First-principles data

A Ti(Hf)-H(i) pair in ordered Hf0.5Zr0.5O2 in Pc (ordered mixed crystal) was studied in PBE0, where its (2+/+) charge transition level above the VBM equals 0.91 eV, its (+/0) charge transition level above the VBM equals 3.73 eV, its (0/2-) charge transition level above the VBM equals 4.64 eV and its (2-/3-) charge transition level above the VBM equals 5.51 eV.
Within HSE06, F(O) in ordered inverse spinel Mg2TiO4 (Wyckoff 8d, x = 0.03, y = 0.26, z = 0.75) (remark: further charges may be stable) is found to have a (+/0) charge transition level above the VBM of 4.18 eV and a (+/0) charge transition level below the CBM of 1.05 eV.
Within HSE06, As(La) in La2O3 glass (mean value for the sites sampled) (remark: this method failed its lab check; a learned potential made the glass) is found to have a (2+/+) charge transition level above the VBM of 3.40 eV, a (2+/+) charge transition level below the CBM of 1.33 eV, a (+/0) charge transition level above the VBM of 1.13 eV, a (+/0) charge transition level below the CBM of 3.61 eV, a (0/-) charge transition level above the VBM of 3.91 eV and a (0/-) charge transition level below the CBM of 0.83 eV.
Within r2SCAN with HSE06 band edges, V(Ti) in Li2Ti6O13 in C2/m (atomic position 4i: 0.23, 0, 0.77) (remark: further charges may be stable) is found to have a (4+/3+) charge transition level above the VBM of 0.86 eV, a (4+/3+) charge transition level below the CBM of 3.77 eV, a (3+/2+) charge transition level above the VBM of 1.17 eV, a (3+/2+) charge transition level below the CBM of 3.45 eV, a (2+/-) charge transition level above the VBM of 1.34 eV and a (2+/-) charge transition level below the CBM of 3.29 eV.
Within HSE06, a F(O)-F(O) pair in cubic Sc2O3 is found to have a (2+/0) charge transition level above the VBM of 5.01 eV, a (2+/0) charge transition level below the CBM of 0.69 eV, a (0/-) charge transition level above the VBM of 5.39 eV, a (0/-) charge transition level below the CBM of 0.30 eV, a (-/2-) charge transition level above the VBM of 5.64 eV and a (-/2-) charge transition level below the CBM of 0.05 eV.
Within r2SCAN+rVV10 with HSE06 band edges, F(Te) in ordered CdTe0.75Se0.25 in P-43m is found to have a (+/-) charge transition level above the VBM of 1.19 eV and a (+/-) charge transition level below the CBM of 0.25 eV.
Al on Si's site in SrAg2SiS4 in I222 was studied in HSE06, where its (0/-) charge transition level above the VBM equals 0.04 eV and its (0/-) charge transition level below the CBM equals 1.67 eV.
Within HSE06, Sr on Ac's site in AcCl3 in P63/m (remark: further charges may be stable) is found to have a (+/-) charge transition level above the VBM of 0.68 eV and a (+/-) charge transition level below the CBM of 5.69 eV.